First-principles data

1. Ce₂PtIn₈ (space group #123): r²SCAN NN Pt–In separation 2.80 angstrom, shortest In–In bond length 3.01 angstrom, NN Ce–In separation 3.26 angstrom
2. YScNiZn (space group #216): r²SCAN NN Sc–Ni separation 2.91 angstrom, NN Y–Ni separation 2.91 angstrom, NN Y–Zn separation 2.91 angstrom
3. Sc8P3OS3 (space group R-3m): r²SCAN NN Sc–O separation 2.37 angstrom, NN Sc–P separation 2.55 angstrom, NN Sc–S separation 2.60 angstrom
4. C₁₂H₉ClN₂O₄S (space group #9): r²SCAN+rVV10 NN H–N separation 1.02 angstrom, NN C–H separation 1.08 angstrom, NN O–N separation 1.22 angstrom, shortest C–C bond length 1.38 angstrom, NN O–S separation 1.44 angstrom, NN C–Cl separation 1.73 angstrom
5. LiCeSi₂ (space group #62): r²SCAN shortest Si–Si bond length 2.38 angstrom, NN Li–Si separation 2.61 angstrom, NN Ce–Si separation 3.09 angstrom
6. RbLiPuCl5 (space group C2/c): r²SCAN+rVV10 NN Li–Cl separation 2.35 angstrom, NN Pu–Cl separation 2.71 angstrom, NN Rb–Cl separation 3.19 angstrom
7. RbHgUCl₆ (space group #163): r²SCAN+rVV10 NN U–Cl separation 2.53 angstrom, NN Hg–Cl separation 3.36 angstrom, NN Rb–Cl separation 3.42 angstrom
8. TaMo7 (space group Pmmm): r²SCAN shortest Mo–Mo bond length 2.71 angstrom, NN Ta–Mo separation 2.74 angstrom
9. K₈(H₆TeO₆)(P₈O₂₄)·2H₂O (space group #2): r²SCAN NN H–O separation 0.97 angstrom, NN P–O separation 1.48 angstrom, NN Te–O separation 1.92 angstrom, NN K–O separation 2.58 angstrom
10. Sc₆Sn₂BiTe₃ (space group #12): r²SCAN+rVV10 NN Sc–Sn separation 2.86 angstrom, NN Sc–Bi separation 2.94 angstrom, NN Sc–Te separation 2.96 angstrom
11. Mg₂AgIn₂ (space group #38): r²SCAN NN Ag–In separation 2.77 angstrom, NN Mg–Ag separation 3.05 angstrom, NN Mg–In separation 3.10 angstrom
12. Fr2GeS4 (space group C2/m): r²SCAN+rVV10 shortest S–S bond length 2.08 angstrom, NN Ge–S separation 2.14 angstrom, NN Fr–S separation 3.57 angstrom
13. Y₂H₂BrCl₃ (space group #156): r²SCAN+rVV10 NN Y–H separation 2.17 angstrom, NN Y–Cl separation 2.78 angstrom, NN H–Br separation 2.89 angstrom
14. Bi₃OBr₇ (space group #156): r²SCAN+rVV10 NN Bi–O separation 2.25 angstrom, NN Bi–Br separation 2.87 angstrom
15. CaAu₂Zn (space group #62): r²SCAN NN Au–Zn separation 2.59 angstrom, NN Ca–Au separation 3.04 angstrom
16. Cr₂Ni₁₃ (space group #2): r²SCAN shortest Ni–Ni bond length 2.44 angstrom, NN Cr–Ni separation 2.47 angstrom